Calculated properties

r2SCAN run on Fe2RuRh5 [Pbam] finished: cell volume per atom = 13.4 Å3/atom